Calculated properties

* MgCdTe<sub>2</sub> (R3m, no. 160): PET-OMAD-S (machine-learned potential) volume of the conventional unit cell (hexagonal axes, 12 atoms) 405.3 Å³
* Cu<sub>3</sub>Cr<sub>8</sub>SnS<sub>16</sub> (R3m, no. 160): r²SCAN volume of the conventional unit cell (hexagonal axes) 1491 Å³, number of formula units Z 3
* Y<sub>4</sub>N<sub>3</sub>Br (R-3m, no. 166): r²SCAN+rVV10 volume of the conventional unit cell (hexagonal axes) 407.8 Å³, number of atoms in the cell 24
* Ta<sub>3</sub>O<sub>7</sub>F (Cmm2, no. 35): r²SCAN+rVV10 volume of the conventional unit cell 263.8 Å³, number of formula units Z 2
* In2GaAl2N5 (Cm): GGA-PBE volume of the conventional unit cell 256.3 Å³, number of formula units Z 2, volume per atom 12.81 Å³
* orthorhombic LaGaO<sub>3</sub> (Pnma, no. 62): LDA volume of the conventional unit cell (Z = 4) 227.6 Å³, volume per atom 11.38 Å³
* Ca<sub>2</sub>Ni<sub>4</sub>SnSi (P-3m1, no. 164): r²SCAN volume of the conventional unit cell 146.2 Å³, number of formula units Z 1
* PbZnO<sub>2</sub> (R-3m, no. 166): LDA volume of the conventional unit cell (hexagonal axes, Z = 6) 357.6 Å³, volume per atom 14.90 Å³
* HoNiSb2 (P4/nmm): r²SCAN volume of the conventional unit cell (Z = 2) 175.4 Å³
* HfNb3N4 (R-3m): PET-OMAD-S (machine-learned potential) volume of the conventional unit cell (hexagonal axes, Z = 3) 256.6 Å³
* Ca2Y2HfCO2N2 (R3m): r²SCAN volume of the conventional unit cell (hexagonal axes) 419.4 Å³, number of atoms in the cell 30
* Rb<sub>2</sub>MnS<sub>2</sub> (Ibam, no. 72): SevenNet-l3i5 (machine-learned potential) volume of the conventional unit cell (Z = 4) 608.5 Å³, volume per atom 30.42 Å³